Calculated properties

| formula | symmetry | functional | remark | result |
|---|---|---|---|---|
| NH4NO3 | Cmm2 | optB86b-vdW | - | total spin moment 0.00 μB/formula unit |
| bismuthyl chloride (BiOCl) | R-3m | r2SCAN+rVV10 | - | magnetic moment 0.00 μB per formula unit |
| LiCuMgCrO4 | Cm | r2SCAN+U | the magnetic order is undecided | magnetic moment per formula unit 0.00 μB |
| NaTiF4 (sodium titanium fluoride) | Pbcn | r2SCAN+U | - | net magnetic moment 0.00 μB/formula unit |